Computed values

HSE06 hybrid DFT predicts that tetragonal YFeO4 (I4_1/amd) has a calculated least direct gap of 2.00 eV.

r2SCAN+U gives tetragonal Ba2InWO6 (I4/mmm) a hole mass (in the ab plane) of 5.6 m_e and a hole mass (along c) of 6.1 m_e.

r2SCAN meta-GGA predicts that orthorhombic HfTi6Bi (Amm2) has a mean Bader charge (Hf) of -0.22 e, a mean Bader charge (Ti) of 0.28 e and a mean Bader charge (Bi) of -1.49 e.

r2SCAN+rVV10 with HSE06 band edges predicts that the cubic TiN(100)/rhombohedral KLaS2(10-14) interface (remark: this method failed a lab check: a barrier's change between two metals on one substrate) has an electron barrier of 0.525 eV and a hole barrier of 2.92 eV.

HSE06 hybrid DFT gives Rb2PbZr3O8 (R3m) a calculated band gap of 4.86 eV.

HSE06 hybrid DFT gives a neutral Co-on-Rh antisite (site 1 of 2) in tetragonal Ru2Rh3CoAl6 (I4/mmm) (supercell size: 24 atoms, reference: pure elements) (remark: doubtful: it includes the strain energy of another functional's geometry) a formation energy of 2.00 eV.

r2SCAN meta-GGA predicts that tetragonal Y2Ni4ZnGe3 (P-4m2) has a bulk modulus of 133 GPa.

r2SCAN+U gives Bi3MoO7 (C2) a distance to the next valence band of its spin of 0.10 eV.

r2SCAN shifted to the HSE06 gap predicts that monoclinic CeGaSe2 (P2_1/m) has a calculated onset above band gap of 0.29 eV, an onset of direct absorption at 10 per μm of 2.96 eV, a direct absorption at 589 nm of 0.00 per μm and an efficiency of an ideal solar cell 0.5 μm thick by direct absorption of 10.7 %.

HSE06 hybrid DFT gives tetragonal ordered BeTe0.5Se0.5 (I-42d) a volume of 19.6 Å³ per atom.

r2SCAN meta-GGA gives monoclinic Sc2Co2Sn (C2/c) a quadrupole coupling size (Co) of 25.9 MHz, a highest NQR line (Co) of 5.08 MHz, a field gradient Vzz (Sn) of -10.5 ×10²¹ V/m² and a field gradient's asymmetry (Sn) of 0.24.

r2SCAN meta-GGA predicts that monoclinic Pu4Sb2AsN2 (C2/m) has a states at the Fermi level of 0.63 per eV per atom.